Computed values

r²SCAN+rVV10 predicts that Ta2Ni4Ir3Se [I-4m2, #119] has a net magnetisation of 0.00 μB per formula unit.
DFT-r2SCAN gives Sr2IrNbO6 [C2/m] a net moment per formula unit of 0.00 μB.
r²SCAN+rVV10 predicts that Tl2MnTeO6 [P-31c, #163] has a total magnetic moment per formula unit of 0.00 μB.
DFT-PBE predicts that Na5SnSb4 [P4/m, #83] has a net moment of 0.00 μB/formula unit.
DFT-r2SCAN predicts that ZrCrN2 [P4/mmm, #123] (remark: another spin order may be lower) has a magnetic moment of 3.12 μB per formula unit.
PBE+U gives MnCr2Se2O10 [C2/m, #12] (remark: another spin order may be lower) a total spin moment of 5.00 μB/formula unit.
DFT-r2SCAN gives VNiAs [Pnma] a total magnetic moment of 0.00 μB per formula unit.
r²SCAN+rVV10 predicts that LaTeCl [Pnma, #62] has a magnetic moment of 0.00 μB/formula unit.
DFT-r2SCAN gives TiAuGa2 [P4/mmm] a total spin moment of 0.00 μB/formula unit.
DFT-r2SCAN predicts that YbGa2 [P63/mmc, #194] has a magnetic moment per formula unit of 0.00 μB.
mBEEF gives Gd3GaO6 [Cm, #8] (remark: another spin order may be lower) a magnetic moment of 21.0 μB per formula unit.
PW91 gives LuRhCo [Imma] (remark: another spin order may be lower) a magnetic moment of 0.60 μB per formula unit.
r²SCAN+rVV10 gives HoScO2Br2 [Pmma] (remark: 4f moments left out) a net moment m per formula unit of 0.00 μ_B.
DFT-PBE predicts that antiperovskite Ca3TlN has a total spin moment of 0.00 μB/formula unit.
DFT-r2SCAN predicts that breithauptite (NiSb) has a total spin moment of 0.00 μB per formula unit.
mTASK gives Mg3Mn2HgS6 [P3m1] (remark: not the ground state) a total magnetic moment of 10.00 μB/formula unit.